Calculated properties

Compound & Space group & Method & Result \\
\hline
bismuth(III) azide (Bi(N$_{3}$)$_{3}$) & P$\bar{1}$ & r2SCANh & magnetic moment 0.00 μB/formula unit \\
Zr$_{3}$Co$_{2}$Ga$_{3}$ & Cmcm & DFT (r2SCAN) & magnetic moment 0.00 μB per formula unit \\